Calculated properties

Formula, Symmetry, Method, Remark, Result
triclinic Rh3La2C2, P1, r²SCAN, -, unit cell volume 1294 Å³; number of atoms in the cell 77
monoclinic Cd2Mg3Ag2I12, P2/m, HSE06, -, unit cell volume 728.3 Å³; number of formula units Z 1
hexagonal Cr2Se3O9, P63/m, PBE+U, -, conventional cell volume 424.5 Å³; number of atoms in the cell 28; volume per atom 15.16 Å³
cubic PdOsEr2, Fm-3m, r²SCAN, -, cell volume 311.8 Å³; number of atoms in the cell 16
trigonal MnLiRb2H6, P-3m1, r²SCAN, -, unit cell volume 146.9 Å³; number of formula units Z 1
cubic ZnIrBa2O6, Fm-3m, PBEsol, -, unit cell volume 522.5 Å³; number of atoms in the cell 40
monoclinic SiSnBi, Cm, PBEsol, -, unit-cell volume 146.8 Å³; number of atoms in the cell 6
monoclinic GaNbO4 (gallium niobate), C2/m, r²SCAN, -, unit-cell volume 298.7 Å³; number of formula units Z 4; volume per atom 12.44 Å³
A-lanthanum oxide, -, r²SCAN, -, conventional cell volume 81.90 Å³; number of formula units Z 1
In3As2P, Imm2, r2SCAN+rVV10, -, unit-cell volume 326.4 Å³; number of formula units Z 2
orthorhombic TiFeCsO4, Ima2, r2SCAN+U, -, cell volume V (28 atoms) 551.0 Å³
orthorhombic ScLa2, Cmcm, PBEsol, -, unit-cell volume (12 atoms) 368.8 Å³
Hg2STe, P3m1, revPBE+U, -, conventional cell volume 131.9 Å³; number of formula units Z 1
tetragonal CuPdHfSi2, I-4m2, r²SCAN, -, cell volume 148.0 Å³; number of formula units Z 2; volume per atom 14.80 Å³
MnVCS, P3m1, PET-OMat-S (machine-learned potential), -, unit cell volume 90.09 Å³; number of atoms in the cell 8
rhombohedral HfNF, R-3m, PET-MAD-S 1.6 (machine-learned potential), -, volume of the unit cell (hexagonal axes) 207.2 Å³; number of formula units Z 6; volume per atom 11.51 Å³
monoclinic Al2Sr3Ge4, C2/m, MACE-MPA-0+D3(BJ) (machine-learned potential), -, cell volume V (Z = 2) 429.6 Å³
orthorhombic HfZnN2, Pna21, r²SCAN, -, volume of the unit cell 213.9 Å³; number of atoms in the cell 16
monoclinic LuSrF5, C2/c, r²SCAN, -, cell volume (28 atoms) 371.0 Å³
cubic BaSi2 (barium disilicide), P4332, PBE, -, unit cell volume (Z = 4) 309.8 Å³; volume per atom 25.81 Å³
Pd8Al2Te, C2/m, r²SCAN, -, unit cell volume 345.4 Å³; number of formula units Z 2; volume per atom 15.70 Å³
tetragonal AlAu6Mo, P4/mmm, HSE06, not the ground state, unit cell volume 139.0 Å³; number of atoms in the cell 8
monoclinic Ti4Tl2O9, C2/m, r2SCAN+rVV10, -, unit cell volume (60 atoms) 820.2 Å³
rhombohedral VBaF6, R-3m, HSE06, -, volume of the conventional unit cell (hexagonal axes) 343.5 Å³; number of formula units Z 3; volume per atom 14.31 Å³
Ti6PtIn, Pm-3, PET-MAD-S 1.6 (machine-learned potential), -, volume of the unit cell (8 atoms) 134.2 Å³
trigonal InNiAu2Cu, P3m1, LDA, -, conventional cell volume (5 atoms) 83.25 Å³; volume per atom 16.65 Å³
rock-salt strontium sulfide, -, PBE+D3, -, volume of the unit cell (Z = 4) 214.2 Å³
Nd3Ni6Ga2, Im-3m, r²SCAN, -, unit-cell volume (44 atoms) 728.6 Å³
orthorhombic PtRu7, Fmm2, PBEsol, -, volume of the unit cell 432.1 Å³; number of atoms in the cell 32
braunite Mn7SiO12, -, optB88-vdW, -, volume of the conventional unit cell (160 atoms) 1680 Å³
trigonal In9PdNi5, P31m, r²SCAN, -, cell volume V 270.3 Å³; number of atoms in the cell 15
KFePdF6, Pmna, r2SCANh, -, cell volume V 535.3 Å³; number of atoms in the cell 36